Calculated properties

With DFT-PBEsol, we obtain for Cd3MgTe4 [Cm, No. 8] a unit cell volume of 544.5 Å³, a number of formula units Z of 2 and a volume per atom of 34.03 Å³. Calculations on ZnTa2N4 [R-3] with DFT-r2SCAN yield a volume of the unit cell (hexagonal axes, Z = 18) of 1900 Å³. With r2SCANh, we obtain for CuAlSeS [I212121] a cell volume V (Z = 4) of 318.7 Å³ and a volume per atom of 19.92 Å³. With PET-MAD-S 1.6 (machine-learned potential), we obtain for AlIn5N6 [P31m, No. 157] a unit cell volume (Z = 1) of 174.7 Å³ and a volume per atom of 14.56 Å³. Calculations on C18H12Cl2N2O [P-1, No. 2] with r2SCAN+rVV10 yield a volume of the conventional unit cell (70 atoms) of 738.5 Å³. Calculations on AlAs with HSEsol yield a volume of the unit cell of 180.4 Å³ and a number of formula units Z of 4. With r2SCAN+rVV10, we obtain for BaCaTi2O6 [Pmm2] a unit cell volume (10 atoms) of 121.3 Å³ and a volume per atom of 12.13 Å³. Calculations on PdMgTe [F-43m, No. 216] with r2SCAN+rVV10 yield a volume of the conventional unit cell of 254.4 Å³ and a number of formula units Z of 4. With DFT-r2SCAN, we obtain for RhLi2F6 [P4_2/mnm, No. 136] a volume of the unit cell of 192.2 Å³ and a number of atoms in the cell of 18. With r2SCAN+rVV10, we obtain for UPrTe6 [Amm2, No. 38] a unit cell volume of 499.8 Å³, a number of formula units Z of 2 and a volume per atom of 31.24 Å³. Calculations on Ir2AlSc [P4/mmm, No. 123] with PET-OMAD-S (machine-learned potential) yield a volume of the unit cell (Z = 1) of 58.84 Å³. With DFT-PBEsol, we obtain for BiCa2Sb2 [Immm, No. 71] a cell volume V of 294.2 Å³ and a number of formula units Z of 2. Calculations on dhcp Co with MACE-MPA-0 (machine-learned potential) yield a volume of the conventional unit cell of 43.53 Å³ and a number of atoms in the cell of 4. Calculations on Li4NF [I4_1/a, No. 88] with DFT-HSE06 yield a cell volume V (24 atoms) of 228.5 Å³ and a volume per atom of 9.520 Å³. Calculations on Al7NAs6 [R3] with GFN1-xTB (tight binding) yield a volume of the unit cell (hexagonal axes, Z = 3) of 832.3 Å³. Calculations on kesterite SnZnCu2S4 with r2SCAN+SOC yield a unit-cell volume (16 atoms) of 317.1 Å³. With PET-OMat-S (machine-learned potential), we obtain for BaNi2GeSn [I4mm, No. 107] a unit-cell volume of 221.5 Å³ and a number of formula units Z of 2. Calculations on Sb2NiCS2 [Cm, No. 8] with PET-OMat-S (machine-learned potential) (remark: doubtful) yield a unit cell volume of 225.8 Å³ and a number of atoms in the cell of 12. With r2SCAN+U+rVV10, we obtain for CuCoO(AsO4) [P-1] a unit-cell volume (16 atoms) of 189.4 Å³ and a volume per atom of 11.84 Å³. With DFT-PBEsol, we obtain for Cr3Si-type PtTi3 a cell volume V (Z = 2) of 123.3 Å³ and a volume per atom of 15.41 Å³. Calculations on MnLi3NaH6 [R-3m, No. 166] with DFT-r2SCAN yield a cell volume (hexagonal axes) of 323.7 Å³, a number of atoms in the cell of 33 and a volume per atom of 9.810 Å³. With SevenNet-l3i5+D3(BJ) (machine-learned potential), we obtain for BiCa2SbSe4F2 [Imma, No. 74] a conventional cell volume (40 atoms) of 911.6 Å³ and a volume per atom of 22.79 Å³. Calculations on strontianite (SrCO3) [Pnma, No. 62] with DFT-HSE06 yield a volume of the conventional unit cell of 262.2 Å³, a number of atoms in the cell of 20 and a volume per atom of 13.11 Å³. Calculations on MgAcI [P-3m1, No. 164] with vdW-DF-cx yield a cell volume V (6 atoms) of 235.1 Å³ and a volume per atom of 39.18 Å³. Calculations on BeCm2TiO6 [R-3] with DFT-r2SCAN yield a unit cell volume (hexagonal axes) of 319.8 Å³ and a number of atoms in the cell of 30. Calculations on zincblende MgTe with DFT-r2SCAN yield a volume of the unit cell (8 atoms) of 269.6 Å³. Calculations on Ni5Nb3Ti2 [P4/mmm, No. 123] with DFT-r2SCAN yield a unit cell volume (10 atoms) of 138.1 Å³. Calculations on ZrHfS4 [P2/m, No. 10] with PET-MAD-S 1.6+D3(BJ) (machine-learned potential) yield a unit cell volume of 135.3 Å³ and a number of formula units Z of 1. With r2SCAN+rVV10, we obtain for MnSbSe2I [C2/m, No. 12] a volume of the unit cell (20 atoms) of 540.2 Å³. Calculations on LaPb3 [Pm-3m] with DFT-r2SCAN yield a unit-cell volume (4 atoms) of 120.8 Å³ and a volume per atom of 30.20 Å³. Calculations on Ga4InAs5 [I-4m2, No. 119] with DFT-PBEsol yield a unit cell volume of 474.3 Å³ and a number of formula units Z of 2. With DFT-r2SCAN, we obtain for Pd2AgF5 [C2/m, No. 12] a unit cell volume (32 atoms) of 457.9 Å³.